When Li12As2BiP (Imm2) is calculated with SevenNet-0 (machine-learned potential), the cell volume V is 551.2 Å³, the number of formula units Z is 2 and the volume per atom is 17.22 Å³. When La4Rh2Cu3Au (Cm) is calculated with PET-MAD-S 1.6 (machine-learned potential), the conventional cell volume (20 atoms) is 448.7 Å³ and the volume per atom is 22.43 Å³. We ran r2SCAN on Cd3BeS4 (R-3m) and found that its unit cell volume (hexagonal axes, 24 atoms) is 440.4 Å³. When NbWS4 (P-6m2) is calculated with rVV10, the volume of the unit cell (6 atoms) is 115.8 Å³. When RuPBr (P-6m2) is calculated with rVV10, the unit cell volume (6 atoms) is 132.4 Å³. We ran r²SCAN-L on MgTlO6Br (P-31m) and found that its unit cell volume (Z = 2) is 231.6 Å³. When LiSbO3 (Pnna) is calculated with PBE, the volume of the unit cell is 226.2 Å³ and the number of formula units Z is 4. We ran r²SCAN+D3(BJ) on ordered GeSSe0.5Te0.5 (Pm) and found that its cell volume V is 137.1 Å³ and its number of atoms in the cell is 6. When InAl2GaO6 (Cm) is calculated with PBEsol, the unit cell volume is 219.0 Å³ and the number of formula units Z is 2. We ran PBEsol on ordered Ba5As0.5P2.5 (Amm2) and found that its cell volume V is 1111 Å³ and its number of atoms in the cell is 32. When Sc4ZrNi5 (P4/mmm) is calculated with PET-OMat-S (machine-learned potential), the cell volume is 160.4 Å³ and the number of formula units Z is 1. When VCr2 (Fd-3m) is calculated with HSE06, the cell volume V is 289.4 Å³ and the number of atoms in the cell is 24. We ran SCAN on Mg3Cu2 (P-3m1) and found that its volume of the unit cell (Z = 1) is 87.88 Å³. When ordered Sc0.5Al0.5N (P4/mmm) is calculated with SCAN, the unit-cell volume (4 atoms) is 40.11 Å³. When Hg2ZnSeTe2 (Imm2) is calculated with PET-OMAD-S (machine-learned potential), the unit cell volume is 363.0 Å³ and the number of atoms in the cell is 12. We ran r2SCAN on cadmium thioaluminate (CdAl2S4) (P21) and found that its cell volume is 320.3 Å³ and its number of atoms in the cell is 14. When Ba2Y2O5 (Ima2) is calculated with MACE-MPA-0 (machine-learned potential), the unit cell volume (36 atoms) is 692.9 Å³. When TiPtSO3 (Cm) is calculated with PBEsol, the conventional cell volume is 297.5 Å³ and the number of formula units Z is 4. When Sr2Rh2Sb (C2/c) is calculated with r2SCAN, the unit cell volume (20 atoms) is 485.6 Å³ and the volume per atom is 24.28 Å³. When Sr2Pd4Sb3As (P-4m2) is calculated with r2SCAN, the volume of the unit cell is 226.6 Å³ and the number of formula units Z is 1. When BaLaCu2Ge2 (P4mm) is calculated with r²SCAN+SOC, the volume of the unit cell is 141.8 Å³ and the number of atoms in the cell is 6. We ran PBE+U on Co2InAlO5 (P63/mmc) and found that its unit cell volume is 212.2 Å³, its number of formula units Z is 2 and its volume per atom is 11.79 Å³. We ran r²SCANh on Cu7In8GeS16 (I-4) and found that its volume of the unit cell is 1407 Å³ and its number of atoms in the cell is 64. We ran r²SCAN+rVV10 on NaLiO (P4/nmm) and found that its unit-cell volume is 58.86 Å³, its number of atoms in the cell is 6 and its volume per atom is 9.810 Å³. We ran PBE+D3(BJ) on MoSSe (P-3m1) and found that its volume of the conventional unit cell is 221.1 Å³ and its number of formula units Z is 4. When CsMg4Mn6O15 (Im-3m) is calculated with r²SCAN+U, the cell volume (Z = 2) is 575.6 Å³. We ran HSE06 on CdZnPb2As4 (I-4) and found that its volume of the conventional unit cell is 453.5 Å³ and its number of formula units Z is 2. We ran PET-OMat-S+D3(BJ) (machine-learned potential) on Cs6TeSe5 (P31m) and found that its unit cell volume is 541.9 Å³, its number of atoms in the cell is 12 and its volume per atom is 45.16 Å³. We ran r²SCAN+rVV10 on NiAg2Cu2Al5 (Cm) and found that its unit cell volume (20 atoms) is 295.8 Å³. We ran r²SCAN+U on Na2CaMnAl2(PO4)2(OH)2F4 (P-1) and found that its conventional cell volume (Z = 1) is 250.1 Å³. We ran r2SCAN on Co8Sn (I4/mmm) and found that its unit-cell volume (Z = 2) is 213.3 Å³. We ran HSE06 on LaSbSiO6 (P21/c) and found that its unit-cell volume is 492.8 Å³ and its number of atoms in the cell is 36.